Simulation summary

Calculations on AlAsO4 [Cmmm] with r2SCAN yield a lattice vibrational entropy at 50 K of 1.2 J/(mol K), a lattice vibrational entropy at 100 K of 8.4 J/(mol K), a lattice vibrational entropy at 200 K of 37.2 J/(mol K), a lattice vibrational entropy at 298 K of 69.6 J/(mol K), a lattice vibrational entropy at 600 K of 150.6 J/(mol K) and a lattice vibrational entropy at 1000 K of 220.8 J/(mol K). Calculations on PH4Br [P4/nmm] with r2SCAN+rVV10 yield a lattice vibrational entropy at 50 K of 15.6 J/(mol K), a lattice vibrational entropy at 100 K of 40.8 J/(mol K), a lattice vibrational entropy at 200 K of 78.0 J/(mol K), a lattice vibrational entropy at 298 K of 105.6 J/(mol K), a lattice vibrational entropy at 600 K of 167.4 J/(mol K) and a lattice vibrational entropy at 1000 K of 225.0 J/(mol K). Measurements on it find a standard entropy of 110 J/(mol K) (298 K). Calculations on RuSnCaO6 [P-31c] with r2SCAN yield a lattice vibrational entropy at 50 K of 13.5 J/(mol K), a lattice vibrational entropy at 100 K of 45.9 J/(mol K), a lattice vibrational entropy at 200 K of 117.0 J/(mol K), a lattice vibrational entropy at 298 K of 180.0 J/(mol K), a lattice vibrational entropy at 600 K of 315.0 J/(mol K) and a lattice vibrational entropy at 1000 K of 424.8 J/(mol K). Calculations on ZnMgS2 [Pmn21] with r2SCAN yield a lattice vibrational entropy at 50 K of 9.6 J/(mol K), a lattice vibrational entropy at 100 K of 32.4 J/(mol K), a lattice vibrational entropy at 200 K of 76.0 J/(mol K), a lattice vibrational entropy at 298 K of 109.6 J/(mol K), a lattice vibrational entropy at 600 K of 174.8 J/(mol K) and a lattice vibrational entropy at 1000 K of 224.8 J/(mol K). With r2SCAN+U, we obtain for Fe4NiCuO8 [C2/m] a lattice vibrational entropy at 50 K of 8 J/(mol K), a lattice vibrational entropy at 100 K of 48 J/(mol K), a lattice vibrational entropy at 200 K of 154 J/(mol K), a lattice vibrational entropy at 298 K of 251 J/(mol K), a lattice vibrational entropy at 600 K of 461 J/(mol K) and a lattice vibrational entropy at 1000 K of 631 J/(mol K). Calculations on YCl4 [C2/m] with r2SCAN+rVV10 yield a lattice vibrational entropy at 50 K of 43.0 J/(mol K), a lattice vibrational entropy at 100 K of 90.0 J/(mol K), a lattice vibrational entropy at 200 K of 157.5 J/(mol K), a lattice vibrational entropy at 298 K of 202.5 J/(mol K), a lattice vibrational entropy at 600 K of 286.5 J/(mol K) and a lattice vibrational entropy at 1000 K of 349.5 J/(mol K). Calculations on 1T-Gd2CCl2 [P-3m1] with r2SCAN+rVV10 yield a lattice vibrational entropy at 50 K of 16.0 J/(mol K), a lattice vibrational entropy at 100 K of 52.0 J/(mol K), a lattice vibrational entropy at 200 K of 114.0 J/(mol K), a lattice vibrational entropy at 298 K of 157.5 J/(mol K), a lattice vibrational entropy at 600 K of 240.0 J/(mol K) and a lattice vibrational entropy at 1000 K of 303.0 J/(mol K). Calculations on wurtzite CdTe [P63mc] with r2SCAN+rVV10 yield a lattice vibrational entropy at 50 K of 21.6 J/(mol K), a lattice vibrational entropy at 100 K of 45.4 J/(mol K), a lattice vibrational entropy at 200 K of 76.2 J/(mol K), a lattice vibrational entropy at 298 K of 95.4 J/(mol K), a lattice vibrational entropy at 600 K of 129.8 J/(mol K) and a lattice vibrational entropy at 1000 K of 155.2 J/(mol K). Experimentally, CdTe (F-43m) has a standard entropy of 100 J/(mol K) (single crystal, 298 K).